First-principles data

(100)-oriented orthorhombic WMo2Al surface (Ama2), terminated by a half-occupied layer of Mo, with WMoAl beneath
functional: r²SCAN
surface energy per unit area: 3.01 J/m2

orthorhombic ScBO2Se (Cmc21)
functional: DD-r²SCANH with spin-orbit coupling
difference between the lowest direct and fundamental band gaps (E_dir − Eg) in DD-r2SCANH: 0.29 eV